DFT results

Ba4Se3S [R-3m] / r2SCAN+rVV10 / vib. entropy (50 K) 55.2 J/(mol K) / vib. entropy (100 K) 148.0 J/(mol K) / vib. entropy (200 K) 272.0 J/(mol K) / vib. entropy (298 K) 348.0 J/(mol K) / vib. entropy (600 K) 486.4 J/(mol K) / vib. entropy (1000 K) 587.2 J/(mol K)
LaAsP4 [No. 11] / DFT (r2SCAN) / vib. entropy (50 K) 19.2 J/(mol K) / vib. entropy (100 K) 55.8 J/(mol K) / vib. entropy (200 K) 121.2 J/(mol K) / vib. entropy (298 K) 170.4 J/(mol K) / vib. entropy (600 K) 267.6 J/(mol K) / vib. entropy (1000 K) 342.6 J/(mol K)
BaSrMgSbAs [No. 36] / r2SCAN+rVV10 / vib. entropy (50 K) 30.0 J/(mol K) / vib. entropy (100 K) 82.5 J/(mol K) / vib. entropy (200 K) 156.0 J/(mol K) / vib. entropy (298 K) 203.0 J/(mol K) / vib. entropy (600 K) 288.5 J/(mol K) / vib. entropy (1000 K) 352.0 J/(mol K)
vacancy-ordered double perovskite cesium tin(IV) bromide (Cs2SnBr6) [No. 225] / r2SCAN+rVV10 / vib. entropy (50 K) 101.7 J/(mol K) / vib. entropy (100 K) 214.2 J/(mol K) / vib. entropy (200 K) 355.5 J/(mol K) / vib. entropy (298 K) 441.9 J/(mol K) / vib. entropy (600 K) 596.7 J/(mol K) / vib. entropy (1000 K) 711.0 J/(mol K)
ZrNbO4F [No. 17] / DFT (r2SCAN) / vib. entropy (50 K) 9.1 J/(mol K) / vib. entropy (100 K) 36.4 J/(mol K) / vib. entropy (200 K) 95.2 J/(mol K) / vib. entropy (298 K) 144.2 J/(mol K) / vib. entropy (600 K) 248.5 J/(mol K) / vib. entropy (1000 K) 333.2 J/(mol K)
GeV2O4F2 [Pnma] / r2SCAN+U / vib. entropy (50 K) 6.3 J/(mol K) / vib. entropy (100 K) 30.6 J/(mol K) / vib. entropy (200 K) 95.4 J/(mol K) / vib. entropy (298 K) 153.9 J/(mol K) / vib. entropy (600 K) 286.2 J/(mol K) / vib. entropy (1000 K) 394.2 J/(mol K)
Zr3CN2 [No. 71] / DFT (r2SCAN) / vib. entropy (50 K) 3.6 J/(mol K) / vib. entropy (100 K) 21.6 J/(mol K) / vib. entropy (200 K) 68.4 J/(mol K) / vib. entropy (298 K) 110.4 J/(mol K) / vib. entropy (600 K) 201.6 J/(mol K) / vib. entropy (1000 K) 274.8 J/(mol K)
ordered FeSe1.5S0.5 [No. 6] / DFT (r2SCAN) / vib. entropy (50 K) 2.4 J/(mol K) / vib. entropy (100 K) 15.3 J/(mol K) / vib. entropy (200 K) 46.8 J/(mol K) / vib. entropy (298 K) 72.0 J/(mol K) / vib. entropy (600 K) 120.9 J/(mol K) / vib. entropy (1000 K) 158.4 J/(mol K)
Ba6Lu2W3O18 [No. 166] / DFT (r2SCAN) / vib. entropy (50 K) 72 J/(mol K) / vib. entropy (100 K) 232 J/(mol K) / vib. entropy (200 K) 516 J/(mol K) / vib. entropy (298 K) 734 J/(mol K) / vib. entropy (600 K) 1180 J/(mol K) / vib. entropy (1000 K) 1537 J/(mol K)
BaYMn2O5 [P4/nmm] / r2SCAN+U / vib. entropy (50 K) 14.4 J/(mol K) / vib. entropy (100 K) 54.9 J/(mol K) / vib. entropy (200 K) 140.4 J/(mol K) / vib. entropy (298 K) 209.7 J/(mol K) / vib. entropy (600 K) 351.9 J/(mol K) / vib. entropy (1000 K) 462.6 J/(mol K)
SbBO3 [No. 14] / r2SCAN+rVV10 / vib. entropy (50 K) 9.5 J/(mol K) / vib. entropy (100 K) 29.0 J/(mol K) / vib. entropy (200 K) 65.0 J/(mol K) / vib. entropy (298 K) 94.0 J/(mol K) / vib. entropy (600 K) 160.5 J/(mol K) / vib. entropy (1000 K) 218.0 J/(mol K)
half-Heusler GdPdBi / r2SCAN+rVV10 / vib. entropy (50 K) 19.8 J/(mol K) / vib. entropy (100 K) 54.9 J/(mol K) / vib. entropy (200 K) 101.4 J/(mol K) / vib. entropy (298 K) 130.2 J/(mol K) / vib. entropy (600 K) 181.8 J/(mol K) / vib. entropy (1000 K) 219.9 J/(mol K)
InSnVF6 [P1] / r2SCAN+U+rVV10 / vib. entropy (50 K) 43.2 J/(mol K) / vib. entropy (100 K) 104.4 J/(mol K) / vib. entropy (200 K) 206.1 J/(mol K) / vib. entropy (298 K) 279.9 J/(mol K) / vib. entropy (600 K) 425.7 J/(mol K) / vib. entropy (1000 K) 538.2 J/(mol K)
SrAgBiSe3 [No. 11] / r2SCAN+rVV10 / vib. entropy (50 K) 48.6 J/(mol K) / vib. entropy (100 K) 120.0 J/(mol K) / vib. entropy (200 K) 212.4 J/(mol K) / vib. entropy (298 K) 270.0 J/(mol K) / vib. entropy (600 K) 373.8 J/(mol K) / vib. entropy (1000 K) 450.0 J/(mol K)
Cu3TaTe3Se [No. 160] / r2SCAN+rVV10 / vib. entropy (50 K) 45.6 J/(mol K) / vib. entropy (100 K) 122.4 J/(mol K) / vib. entropy (200 K) 236.8 J/(mol K) / vib. entropy (298 K) 312.0 J/(mol K) / vib. entropy (600 K) 448.0 J/(mol K) / vib. entropy (1000 K) 549.6 J/(mol K)
CuPt-ordered In0.5Ga0.5P [No. 160] / DFT (r2SCAN) / vib. entropy (50 K) 6.4 J/(mol K) / vib. entropy (100 K) 18.8 J/(mol K) / vib. entropy (200 K) 41.0 J/(mol K) / vib. entropy (298 K) 57.8 J/(mol K) / vib. entropy (600 K) 90.6 J/(mol K) / vib. entropy (1000 K) 115.6 J/(mol K)
α-iron trifluoride (FeF3) / r2SCAN+U / vib. entropy (50 K) 5.6 J/(mol K) / vib. entropy (100 K) 22.8 J/(mol K) / vib. entropy (200 K) 60.4 J/(mol K) / vib. entropy (298 K) 90.8 J/(mol K) / vib. entropy (600 K) 153.2 J/(mol K) / vib. entropy (1000 K) 202.8 J/(mol K); vs experimental value: standard entropy = 98 J/(mol K) (298 K)
Y2W2O7 [No. 12] / r2SCAN+U / vib. entropy (50 K) 14 J/(mol K) / vib. entropy (100 K) 57 J/(mol K) / vib. entropy (200 K) 148 J/(mol K) / vib. entropy (298 K) 226 J/(mol K) / vib. entropy (600 K) 393 J/(mol K) / vib. entropy (1000 K) 526 J/(mol K)
BaSm2PtO5 [No. 127] / DFT (r2SCAN) / vib. entropy (50 K) 22.5 J/(mol K) / vib. entropy (100 K) 75.6 J/(mol K) / vib. entropy (200 K) 169.2 J/(mol K) / vib. entropy (298 K) 239.4 J/(mol K) / vib. entropy (600 K) 381.6 J/(mol K) / vib. entropy (1000 K) 492.3 J/(mol K)
MgIn2VO6 [No. 1] / r2SCAN+U / vib. entropy (50 K) 9 J/(mol K) / vib. entropy (100 K) 39 J/(mol K) / vib. entropy (200 K) 114 J/(mol K) / vib. entropy (298 K) 182 J/(mol K) / vib. entropy (600 K) 332 J/(mol K) / vib. entropy (1000 K) 454 J/(mol K)
Ba2Sr2Y2Cu6O13 [No. 42] / DFT (r2SCAN) / vib. entropy (50 K) 52 J/(mol K) / vib. entropy (100 K) 185 J/(mol K) / vib. entropy (200 K) 438 J/(mol K) / vib. entropy (298 K) 632 J/(mol K) / vib. entropy (600 K) 1030 J/(mol K) / vib. entropy (1000 K) 1338 J/(mol K)
InAlWO6 [No. 163] / DFT (r2SCAN) / vib. entropy (50 K) 8.1 J/(mol K) / vib. entropy (100 K) 33.3 J/(mol K) / vib. entropy (200 K) 92.7 J/(mol K) / vib. entropy (298 K) 148.5 J/(mol K) / vib. entropy (600 K) 278.1 J/(mol K) / vib. entropy (1000 K) 386.1 J/(mol K)
6H-perovskite Ba3ErRu2O9 / DFT (r2SCAN) / vib. entropy (50 K) 36 J/(mol K) / vib. entropy (100 K) 116 J/(mol K) / vib. entropy (200 K) 260 J/(mol K) / vib. entropy (298 K) 374 J/(mol K) / vib. entropy (600 K) 606 J/(mol K) / vib. entropy (1000 K) 790 J/(mol K)
La2TiS5 [No. 62] / DFT (r2SCAN) / vib. entropy (50 K) 18.4 J/(mol K) / vib. entropy (100 K) 69.6 J/(mol K) / vib. entropy (200 K) 166.4 J/(mol K) / vib. entropy (298 K) 236.0 J/(mol K) / vib. entropy (600 K) 369.6 J/(mol K) / vib. entropy (1000 K) 469.6 J/(mol K)
MnGa2S4 (manganese thiogallate) [No. 82] / DFT (r2SCAN) / vib. entropy (50 K) 20.3 J/(mol K) / vib. entropy (100 K) 63.0 J/(mol K) / vib. entropy (200 K) 141.4 J/(mol K) / vib. entropy (298 K) 200.2 J/(mol K) / vib. entropy (600 K) 315.0 J/(mol K) / vib. entropy (1000 K) 402.5 J/(mol K)
NiSnO3 [R-3] / r2SCAN+U / vib. entropy (50 K) 4.0 J/(mol K) / vib. entropy (100 K) 18.5 J/(mol K) / vib. entropy (200 K) 56.0 J/(mol K) / vib. entropy (298 K) 90.0 J/(mol K) / vib. entropy (600 K) 165.0 J/(mol K) / vib. entropy (1000 K) 225.5 J/(mol K)
ordered Mg0.25Cd0.25Zn0.5Se [No. 121] / r2SCAN+rVV10 / vib. entropy (50 K) 11.0 J/(mol K) / vib. entropy (100 K) 28.2 J/(mol K) / vib. entropy (200 K) 55.4 J/(mol K) / vib. entropy (298 K) 73.6 J/(mol K) / vib. entropy (600 K) 107.4 J/(mol K) / vib. entropy (1000 K) 132.6 J/(mol K)
GeSeS [No. 14] / r2SCAN+rVV10 / vib. entropy (50 K) 15.3 J/(mol K) / vib. entropy (100 K) 37.8 J/(mol K) / vib. entropy (200 K) 73.8 J/(mol K) / vib. entropy (298 K) 99.6 J/(mol K) / vib. entropy (600 K) 149.4 J/(mol K) / vib. entropy (1000 K) 186.9 J/(mol K)
higher manganese silicide Mn4Si7 / DFT (r2SCAN) / vib. entropy (50 K) 8 J/(mol K) / vib. entropy (100 K) 38 J/(mol K) / vib. entropy (200 K) 128 J/(mol K) / vib. entropy (298 K) 209 J/(mol K) / vib. entropy (600 K) 381 J/(mol K) / vib. entropy (1000 K) 516 J/(mol K); vs experimental value: standard entropy = 228.1 J/(mol K) (298 K)
MgMoTeO6 [P21212] / r2SCAN+rVV10 / vib. entropy (50 K) 13.5 J/(mol K) / vib. entropy (100 K) 47.7 J/(mol K) / vib. entropy (200 K) 119.7 J/(mol K) / vib. entropy (298 K) 180.9 J/(mol K) / vib. entropy (600 K) 312.3 J/(mol K) / vib. entropy (1000 K) 420.3 J/(mol K)
Ba(OH)Br·2H2O [No. 129] / r2SCAN+rVV10 / vib. entropy (50 K) 22 J/(mol K) / vib. entropy (100 K) 63 J/(mol K) / vib. entropy (200 K) 130 J/(mol K) / vib. entropy (298 K) 181 J/(mol K) / vib. entropy (600 K) 290 J/(mol K) / vib. entropy (1000 K) 387 J/(mol K)
CaZrGeO5 [No. 2] / DFT (r2SCAN) / vib. entropy (50 K) 9.6 J/(mol K) / vib. entropy (100 K) 38.4 J/(mol K) / vib. entropy (200 K) 102.4 J/(mol K) / vib. entropy (298 K) 156.8 J/(mol K) / vib. entropy (600 K) 276.0 J/(mol K) / vib. entropy (1000 K) 372.8 J/(mol K)